At the HSE06 with spin–orbit coupling level, p-type transport in KLuS₂ (potassium lutetium sulfide) in R3̄m shows a Seebeck coefficient at 300 K (doping 1e+18 per cm³) of 479 μV/K, a Seebeck coefficient at 300 K (doping 1e+19 per cm³) of 288 μV/K, a Seebeck coefficient at 300 K (doping 1e+20 per cm³) of 137 μV/K and a Seebeck coefficient at 300 K (doping 1e+21 per cm³) of 45 μV/K.

According to r²SCAN with HSE06 band edges, F replacing O in Si₅O(PO₄)₆ (silicon oxide phosphate) in R3̄ (site 18f at 0.06 0.21 0.96, in the growth that favours it most) has a formation energy with Fermi level in mid gap of 1.35 eV.

According to r²SCAN, Ba3Ag2Zn3 in Cmcm has a resistivity times mean free path along worst axis of 38.8 ×10⁻¹⁶ Ω m².

At the r²SCAN level, Nb₂Ti₃Cu₄ in P3̄m1 (on the lattice of Nb2Ti3Mo4) shows an elastic constant C33 of 154.9 GPa, an elastic constant C44 of 16.25 GPa, a Poisson's ratio (Hill average) of 0.442, a longitudinal speed of sound in a polycrystal of 4.220 km/s, a transverse speed of sound in a polycrystal of 1.357 km/s and an elastic Debye temperature of 181.2 K.

At the r²SCAN with spin–orbit coupling level, conduction electrons in Ca₃Al₂Si₂ in Immm (remark: The undoped crystal's own electrons and holes change the coefficient by 10 μV/K or more up to 10²¹ per cm³ at 300 K, up to 10²¹ at 600 K and up to 10²¹ at 900 K, and the second set's often at heavier doping and lower temperature too. Those values, of which some even have their sign reversed, hang on the overlap, and on giving electrons and holes the same relaxation time. r2SCAN can close a real gap. HSE06 gives these bands no gap) shows a Seebeck coefficient at 900 K (doping 1e+18 per cm³) of -4 μV/K, a Seebeck coefficient at 900 K (doping 1e+19 per cm³) of -4 μV/K, a Seebeck coefficient at 900 K (doping 1e+20 per cm³) of -4 μV/K and a Seebeck coefficient at 900 K (doping 1e+21 per cm³) of -3 μV/K.

According to r²SCAN+rVV10, amorphous Si56Y31B13 oxide (remark: a learned potential made the glass) has a harmonic heat capacity (100 K) of 0.236 J/(g K), a harmonic heat capacity (150 K) of 0.360 J/(g K), a harmonic heat capacity (200 K) of 0.458 J/(g K), a harmonic heat capacity (250 K) of 0.539 J/(g K), a harmonic heat capacity (300 K) of 0.604 J/(g K) and a harmonic heat capacity (400 K) of 0.702 J/(g K).

According to MACE-MPA-0 (machine-learned potential), Ga₂AlB₂N₅ in Cm has a lowest optical phonon at the zone centre (negative if imaginary) of 137.4 cm⁻¹.

At the r²SCAN level, Y₅As₃ in P6₃/mcm shows a plasma frequency of 2.38 eV, a rms Fermi velocity of 2.78 ×10⁵ m/s, a resistivity times mean free path of 25.8 ×10⁻¹⁶ Ω m², a lowest plasma frequency of 2.13 eV, a highest plasma frequency of 2.82 eV and a resistivity times mean free path along best axis of 19.0 ×10⁻¹⁶ Ω m².

According to r²SCAN, Ba₂TiOF₆ in Cc (at 300 K) has a lattice thermal conductivity within one 100 nm grain (a) of 1.3 W/(m K), a lattice thermal conductivity within one 100 nm grain (b) of 1.0 W/(m K) and a lattice thermal conductivity within one 100 nm grain (c) of 1.8 W/(m K).

At the r²SCAN+U level, GaVMoO6 in P42nm shows a bulk modulus of 245 GPa.

At the r²SCAN shifted to the HSE06 gap level, Sr2RhTeO6 in C2/m shows a calculated onset above band gap of 0.50 eV, an onset of direct absorption at 10 per μm of 3.25 eV, a direct absorption at 589 nm of 0.00 per μm and an efficiency of an ideal solar cell 0.5 μm thick by direct absorption of 7.9 %.

At the r²SCAN with HSE06 band edges level, C on N's site in α-NaFeO2-type SrHfN2 in R-3m (remark: further charges may be stable) shows a zero phonon line (hole capture at charge -1) of 0.70 eV, a relaxation energy (hole capture at charge -1) of 0.43 eV, a mean phonon energy (hole capture at charge -1) of 44 meV, a lower bound on the Huang Rhys factor (hole capture at charge -1) of 9.8 and a classical barrier to nonradiative capture (hole capture at charge -1) of 0.04 eV.

At the HSE06 with spin–orbit coupling level, electrons in ScWN3 in P21/m shows a highest power factor over relaxation time (300 K) of 6.7 ×10¹⁰ W/(m K² s), a highest power factor over relaxation time (600 K) of 21 ×10¹⁰ W/(m K² s) and a highest power factor over relaxation time (900 K) of 36 ×10¹⁰ W/(m K² s).

According to r²SCAN, AgCuAl₂S₄ in I4̄2m has a largest shear thickness coupling k2 of 0.6 %, a largest clamped film e31f of 0.16 C/m² and a largest harvesting figure of 0.4 GPa.

According to r²SCAN shifted to the HSE06 gap, BaLu₂S₄ in Pnma has a calculated onset above band gap of 0.89 eV, an onset of direct absorption at 10 per μm of 4.11 eV, a direct absorption at 589 nm of 0.00 per μm and an efficiency of an ideal solar cell 0.5 μm thick by direct absorption of 1.9 %.

According to r²SCAN+U, Fe₂OCl₂ in Fddd has a hole mass (along c) of 4.8 m_e, a hole mass (along b) of 12 m_e and a hole mass (along a) of 16 m_e.

At the r²SCAN level, Ni2IrZn3 in P-3m1 shows an interband ε2 (3 eV) of 9.8 and an interband ε2 (5 eV) of 10.

According to r²SCAN+U, MgCoPdO₄ in Imma has a formation energy of -1.5 eV per atom.

According to r²SCAN, Fe₃Pd₄Cu in P4/mmm has a mean Bader basin volume (Fe) of 11.0 Å³, a mean Bader basin volume (Pd) of 16.1 Å³ and a mean Bader basin volume (Cu) of 11.2 Å³.

At the r²SCAN+rVV10 level, Li₂SrPaCl₈ in Cmmm shows an energy above hull of 73 meV/atom, a cohesive energy of 4.20 eV/atom, a density of 3.16 g/cm³ and a formation energy with spin-orbit coupling of -2.324 eV/atom.

According to PBEsol, V₂SnO₆ in C2/c has a hole mass (harmonic mean over directions) of 0.320 m_e.

According to r²SCAN, Ag₃GeF₈ in C222 has a magnetisation of 0.058 T and a spin polarisation at Fermi level of -97 %.

At the r²SCAN+rVV10 level, NbCl4 in C2/m shows a nearest neighbours (Nb–Cl) of 2.31 Å.

According to r²SCAN, Fe₂IrB in Cmcm has a magnetisation of 1.52 T and a spin polarisation at Fermi level of -28 %.